Simulation summary

| Formula | Symmetry | Case | Functional | Remark | Result | experiment |
|---|---|---|---|---|---|---|
| VPt | P4/mmm | (110) surface, 9.4 Å film | HSE06 hybrid DFT | doubtful: it includes the strain energy of another functional's geometry | surface formation energy 3.0 J/m2 | - |
| BaCuF<sub>7</sub>In | P2<sub>1</sub>/c | - | r2SCAN+U | - | mass per unit volume 5.25 g cm⁻³; decomposition energy (negative if stable) 23 meV/atom | - |
| MnAuAg | I4mm | (110) surface, 7.1 Å film | DFT (PBEsol) | - | net magnetic moment μ 1.4 μ_B/atom | - |
| AuGeHf<sub>4</sub>N<sub>2</sub> | P-6m2 | - | r2SCAN meta-GGA | - | V<sub>zz</sub>(Ge) -17.3 ×10²¹ V/m²; η<sub>Q</sub>(Ge) 0.00; Ge quadrupolar coupling constant C<sub>Q</sub> (absolute value) 82.0 MHz; maximum germanium nuclear quadrupole resonance (NQR) frequency 13.7 MHz; V<sub>zz</sub>(N) -0.50 ×10²¹ V/m²; η<sub>Q</sub>(N) 0.00 | - |
| NO<sub>2</sub>SrTa | P4mm | fixed BaTaNO<sub>2</sub> cell | mBJ | - | computed bandgap 2.8 eV | unstrained NO2SrTa (perovskite, I4/mcm): optical gap = 2.1 eV (powder, from absorption onset wavelength, diffuse reflectance) |
| interstitial Cl at the Si/Si<sub>0.75</sub>Ge<sub>0.25</sub>(001) interface | - | 1.66×10¹⁴ atoms/cm² | r2SCAN meta-GGA | the alloy is an ordered stand-in | segregation energy E<sub>seg</sub> from the Si<sub>0.75</sub>Ge<sub>0.25</sub> interior -0.05 eV; impurity energy at the interface relative to the Si interior -0.03 eV; dopant energy in bulk Si relative to bulk Si<sub>0.75</sub>Ge<sub>0.25</sub> -0.02 eV | - |
| Al<sub>2</sub>Au<sub>4</sub>Cu<sub>3</sub> | C2/m | - | r2SCAN meta-GGA | - | V<sub>zz</sub>(Al) 0.63 ×10²¹ V/m²; η<sub>Q</sub>(Al) 0.43; Al quadrupolar coupling constant C<sub>Q</sub> (absolute value) 2.23 MHz; maximum aluminum nuclear quadrupole resonance (NQR) frequency 0.647 MHz | - |
| rubidium calcium tribromide | Pnma | - | r2SCAN+rVV10 | - | net magnetic moment μ 0.0 μ_B/atom | - |
| scandium disilicide | P6/mmm | fixed YSi<sub>2</sub> cell | HSE06 hybrid DFT | - | frequency of the lowest Γ-point optical mode (negative values denote imaginary frequencies) 55.68 cm-1 | - |
| monoclinic calcium acetylide-III | - | - | HSE06 hybrid DFT | - | computed bandgap 3.6 eV | - |
| BiRe on a ZrO<sub>2</sub> substrate | - | - | r2SCAN meta-GGA | a learned potential made the glass | vacuum WF of the gate electrode with the dielectric removed 3.96 eV; ideal work of separation with unrelaxed surfaces 0.144 J/m2 | - |
| Al<sub>3</sub>La<sub>2</sub>Mg | R-3m | - | r2SCAN meta-GGA | - | net magnetic moment μ 0.0 μ_B/atom | - |
| H<sub>4</sub>Rb<sub>2</sub>Zn | Pnma | - | r2SCAN meta-GGA | - | m<sub>e</sub>*[010] 0.47 mₑ; effective electron mass in the a direction 0.54 mₑ; conduction-band effective mass along c 1.1 mₑ | - |
| FeScZr<sub>3</sub> | Pnma | - | r2SCAN meta-GGA | - | Drude plasma energy ħΩ_p 1.85 eV; v<sub>F</sub>,rms 1.79 ×10⁵ m/s; ρλ 29.1 ×10⁻¹⁶ Ω m²; lowest Drude plasma frequency 1.37 eV; ħω_p (max) 2.50 eV; ρ × λ (best axis) 18.2 ×10⁻¹⁶ Ω m² | - |
| spinel mercury thiochromite | - | - | HSE06 hybrid DFT | - | formation enthalpy -0.9 eV atom⁻¹ | - |
| Al<sub>8</sub>Fe<sub>4</sub>Hf | I4/mmm | - | r2SCAN meta-GGA | - | mean Bader basin volume V<sub>Bader</sub> of Hf 15.4 Å3; mean Bader basin volume V<sub>Bader</sub> of Fe 21.5 Å3; mean Bader basin volume V<sub>Bader</sub> of Al 10.0 Å3 | - |
| Ga<sub>5</sub>InP<sub>6</sub> | Pmm2 | - | r2SCAN0 | - | computed widest DOS gap near the Fermi level E<sub>F</sub> 3.040 eV; computed HOMO-LUMO energy gap ΔE<sub>HL</sub> 3.040 eV | - |
| Au<sub>6</sub>La<sub>2</sub>Si | P-3m1 | - | vdW-DF3-opt2 | - | volume 21 Å^3/atom | - |
| α-NbPd<sub>3</sub> | - | (001) facet, NbPd-terminated, with 2 Pd beneath | r2SCAN meta-GGA | - | work function 4.7 eV | - |
| IrMg<sub>3</sub>O<sub>6</sub> | P2<sub>1</sub>/c | - | r2SCAN meta-GGA | - | mass per unit volume 5.93 g cm⁻³; decomposition energy (negative if stable) 53 meV/atom; cohesive energy 4.97 eV atom⁻¹ | - |
| AuNbTi | P4/nmm | - | rev-vdW-DF2 | - | volume 17 Å^3/atom | - |
| BaCu<sub>2</sub>S<sub>3</sub>SeSn | P1 | (110) facet, S-terminated, with S and Cu beneath, from the bulk band edges | r2SCAN+rVV10 | - | surface electron affinity (EA) 4.2 eV | - |
| antimony(III) selenide | C2/m | - | r2SCAN+rVV10 | - | convex hull distance ΔE<sub>hull</sub> 16 meV/atom; cohesive energy 3.01 eV atom⁻¹; mass per unit volume 5.75 g cm⁻³; spin-orbit-corrected formation energy per atom -0.264 eV atom⁻¹ | Sb2Se3 (Pnma): cohesive energy = 2.82 eV per atom (heats of formation), density = 5.81 g/cm³ (300 K); Sb2Se3 (phase not stated): formation enthalpy = -133 kJ/mol (298.15 K, derived from enthalpy of mixing at 935 K, liquid mixing calorimetry) |
| Sm3InS6 | Pnnm | (100) surface, ending in half a plane of S over S, from the bulk band edges | r2SCAN meta-GGA | 4f levels left out | valence band maximum below the vacuum level 6.1 eV | - |
| Ru<sub>5</sub>Si<sub>3</sub>(010)/TaN(11-20) [P-6m2], coincidence cell 3 | - | - | r2SCAN+rVV10 | - | work per unit area to separate the interface into two free surfaces 4.52 J/m2; shortest interatomic distance across the interface 1.99 angstrom; Φ(Ru<sub>5</sub>Si<sub>3</sub>) − Φ(TaN) 0.113 eV | - |
| Se<sub>4</sub>SnTi | P-42c | - | SevenNet-l3i5 (machine-learned potential) | - | C<sub>44</sub> 6.09 GPa; ν<sub>H</sub> 0.389; speed of sound (longitudinal, polycrystalline) 2.092 km s⁻¹; isotropic aggregate V<sub>S</sub> 0.892 km s⁻¹; Θ<sub>D</sub> (elastic) 94.55 K | - |
| P63/mmc La(0001) on Cmcm InBr(010) | - | - | r2SCAN+rVV10 with HSE06 band edges | this method failed a lab check: a barrier's change between two metals on one substrate | n-SBH 0.658 eV; p-SBH 0.648 eV | - |
| Ba<sub>4</sub>NaO<sub>12</sub>Sb<sub>3</sub> | Im-3m | substitutional Mn on the Sb site (Mn<sub>Sb</sub>) | r2SCAN with HSE06 band edges | - | trap level E<sub>t</sub> − E<sub>v</sub> (+2/+1) 0.33 eV; trap depth E<sub>c</sub> − E<sub>t</sub> (+2/+1) 3.25 eV; trap level E<sub>t</sub> − E<sub>v</sub> (+1/0) 1.04 eV; trap depth E<sub>c</sub> − E<sub>t</sub> (+1/0) 2.54 eV; trap level E<sub>t</sub> − E<sub>v</sub> (0/-1) 1.67 eV; trap depth E<sub>c</sub> − E<sub>t</sub> (0/-1) 1.91 eV | - |
| Cu<sub>2</sub>SnTe<sub>3</sub>(010)/Ca<sub>2</sub>Ta<sub>2</sub>O<sub>7</sub>(110) stack | - | - | r2SCAN+rVV10 with HSE06 band edges | this method failed a lab check: a barrier's change between two metals on one substrate | n-SBH 1.80 eV; p-SBH 1.91 eV | - |
| Mo<sub>4</sub>Se<sub>10</sub>Ta | P1 | - | r2SCAN+rVV10 | - | G-modulus 34.2 GPa; E-modulus 84.1 GPa; Poisson ratio 0.23; mass per unit volume 7.24 g cm⁻³; hydrostatic bulk modulus 40.8 GPa; universal elastic anisotropy index 3.6 | - |
| C<sub>7</sub>Mo<sub>5</sub>W<sub>2</sub> | P-6m2 | - | HSE06 hybrid DFT | - | formation enthalpy -0.2 eV atom⁻¹ | - |
| CsPdS<sub>3</sub>U | Cmcm | - | r2SCAN+rVV10 | - | largest local spin moment inside an integration sphere 1.44 Bohr magnetons | - |